At the r2SCAN level, Co₃Pt₄Cu in P4/mmm shows a sizes of spin moments (with spin-orbit coupling, Co) of 2.20 μB and a net spin moment (with spin-orbit coupling) of 7.53 μB per formula unit.